Calculations on Ru (Fm-3m) with rSCAN yield a volume of the conventional unit cell (4 atoms) of 54.34 Å³.
With DFT (PBE), we obtain for Zr4ZnPbC2 (P-6m2) a volume of the conventional unit cell of 143.3 Å³ and a number of formula units Z of 1.